DFT results

r²SCAN predicts that CsBaTeF (P4/nmm) (remark: doubtful) has a hole effective mass m_h* harmonically averaged over directions of 1.278 m0.
MS-PBEl gives C4H9Cl2F3O3PSeSb (P21/c) a hole effective mass m_h* harmonically averaged over directions of 3.350 m0.